First-principles data

At the HSE06 hybrid DFT level, the nickel-antimony pair (Niᵢ–Sb_Si) in diamond cubic silicon shows a pair binding energy for Sb_Si⁺¹ + Niᵢ⁰ ⇌ (Sb_Si-Niᵢ)⁺¹ (energy released on pairing) of -0.12 eV. According to r2SCAN meta-GGA, Ba2MgAg6Al (R-3m) has an energy width ΔE of the hyperbolic window of 0.00 eV and an avg. Im ε_inter for λ from 800 to 2500 nm of 40.